Simulation summary

Compound & Space group & Theory & Remark & Result \\
\hline
RbCrVCl6 (rubidium chromium vanadium chloride) & P-31m & DFT (PBEsol) & another spin order may be lower & net moment 6.00 μB/formula unit \\
intermetallic Zr4CoAu & P4/mcc & DFT (r2SCAN) & - & net magnetic moment 0.00 μB per formula unit \\
LiLa2RuO6 & P21/c & PW91 & other calculations of this phase find no net moment & total magnetic moment per formula unit 3.0 μB \\
Al2Si2O7 & C2/c & DFT (r2SCAN) & - & total magnetic moment 0.00 μB/formula unit \\
HfWTi2O8 (hafnium tungsten titanium oxide) & C222 & DFT-LDA & another spin order may be lower & magnetic moment per formula unit 1.00 μB \\
CsCl-type GdAg & Pm-3m & r²SCAN+rVV10 & other calculations of this phase find no net moment & net magnetic moment 7.61 μB per formula unit \\
Na2OsBr6 (sodium osmium bromide) & Fm-3m & DFT (PBEsol) & another spin order may be lower & magnetic moment 2.00 μB per formula unit \\
chalcopyrite ZnSiP2 & I-42d & hybrid DFT (HSE06) & - & magnetic moment 0.00 μB/formula unit \\
PtBrCl & P21 & r²SCAN+D4 & - & net magnetic moment 0.00 μB per formula unit \\
P2Cl7 & R3 & r²SCAN+D4 & - & magnetic moment 0.00 μB/formula unit \\
RuCo3Si4 (ruthenium cobalt silicide) & R3 & DFT (PBE) & other calculations of this phase find no net moment & total spin moment 0.93 μB/formula unit \\
intermetallic Zr2CoRh & P4/mmm & AM05 & - & magnetic moment 0.00 μB/formula unit \\